- MgCuGe (P4/nmm, no. 129): r2SCAN meta-GGA logarithmic moment ω_log of the Eliashberg spectral function at the r2SCAN level 16.7 meV, λep⟨(ħω)²⟩ with the r²SCAN functional 112 meV²
- Li2PdP (F-43m, no. 216): r2SCAN meta-GGA logarithmic moment ω_log of the Eliashberg spectral function at the r2SCAN level 12.4 meV, r2SCAN London penetration depth λL in the clean limit 46 nm, r2SCAN superconducting coherence length in the clean limit 77 nm, superconducting gap variation over the Fermi surface (r2SCAN) 30 %, λep⟨(ħω)²⟩ with the r²SCAN functional 346 meV²
- Ca2H2Br (P-3m1): r2SCAN meta-GGA logarithmic moment ω_log of the Eliashberg spectral function at the r2SCAN level 29.0 meV, r2SCAN London penetration depth λL in the clean limit 102 nm, r2SCAN superconducting coherence length in the clean limit 1365 nm, λep⟨(ħω)²⟩ with the r²SCAN functional 1325 meV²